Simulation summary

1. hexagonal Hf2Sc3Sb3 [P63/mcm]: r²SCAN DOS at E_F with SOC 0.50 per eV per atom
2. cubic PbCdNa2 [F-43m]: r²SCAN DOS at E_F with SOC 0.10 per eV per atom
3. orthorhombic ZnNiTa [Pmma]: r²SCAN DOS at E_F with SOC 0.44 per eV per atom, E_coh (SOC) 4.69 eV/atom
4. orthorhombic Tl5Ca3 [Cmcm]: r²SCAN DOS at E_F with SOC 0.40 per eV per atom
5. cubic FeCrTa2 [Fm-3m]: r²SCAN DOS at E_F with SOC 0.29 per eV per atom, E_coh (SOC) 5.79 eV/atom
6. trigonal Sn2Au3PdLa2 [P3m1]: r²SCAN DOS at E_F with SOC 0.65 per eV per atom
7. monoclinic PuCuAg2O6 [C2/m]: r²SCAN+U DOS at E_F with SOC 0.29 per eV per atom
8. B2 AuZn [Pm-3m]: r²SCAN DOS at E_F with SOC 0.23 per eV per atom
9. tetragonal Sn2ZnLu [P4/nmm]: r²SCAN DOS at E_F with SOC 0.38 per eV per atom
10. Y2PTe [P63/mmc]: r²SCAN+rVV10 DOS at E_F with SOC 0.42 per eV per atom
11. monoclinic Sn3Mo2Nb4C3 [C2/c]: r²SCAN DOS at E_F with SOC 0.54 per eV per atom
12. orthorhombic SnMnZnSe4 [Imma]: r²SCAN DOS at E_F with SOC 0.14 per eV per atom
13. Ti6Bi2P [P-62m]: r²SCAN DOS at E_F with SOC 0.91 per eV per atom
14. cubic SnPd2Lu [Fm-3m]: r²SCAN DOS at E_F with SOC 0.40 per eV per atom
15. hexagonal BiZr5 [P-62m]: r²SCAN DOS at E_F with SOC 1.08 per eV per atom
16. orthorhombic Pt3Ru3Ta2 [Pmmm]: r²SCAN DOS at E_F with SOC 0.40 per eV per atom, E_coh (SOC) 6.69 eV/atom